{"compound": "amorphous Co81Hf10Zr9", "method": "r2SCAN", "remark": "a learned potential made the glass; this method failed its lab check", "vibrational thermal conductivity κ_vib (300 K) [W/m·K]": 0.69}
{"compound": "amorphous Fe61P23Ti9B7", "method": "r2SCAN", "remark": "a learned potential made the glass; this method failed its lab check", "vibrational thermal conductivity κ_vib (300 K) [W/m·K]": 0.77}
{"compound": "Co-Fe-Zr-Si metallic glass (24 at.% Fe, 15 at.% Zr and 12 at.% Si, balance Co)", "method": "r2SCAN", "remark": "a learned potential made the glass; this method failed its lab check", "vibrational thermal conductivity κ_vib (300 K) [W/m·K]": 0.77}
{"compound": "Co-Si-B-Zr metallic glass (18 at.% Si, 16 at.% B and 8 at.% Zr, balance Co)", "method": "r2SCAN", "remark": "a learned potential made the glass; this method failed its lab check", "vibrational thermal conductivity κ_vib (300 K) [W/m·K]": 0.75}
{"compound": "Fe-B-Nb metallic glass (14 at.% B and 10 at.% Nb, balance Fe)", "method": "r2SCAN", "remark": "a learned potential made the glass; this method failed its lab check", "vibrational thermal conductivity κ_vib (300 K) [W/m·K]": 0.88}
{"compound": "amorphous Fe61Ta20Cr19", "method": "r2SCAN", "remark": "a learned potential made the glass; some cells are partly ordered; this method failed its lab check", "vibrational thermal conductivity κ_vib (300 K) [W/m·K]": 0.62}
{"compound": "a-W-Ta-N-Co (29 at.% Ta, 15 at.% N and 10 at.% Co, balance W)", "method": "r2SCAN", "remark": "a learned potential made the glass; this method failed its lab check", "vibrational thermal conductivity κ_vib (300 K) [W/m·K]": 0.52}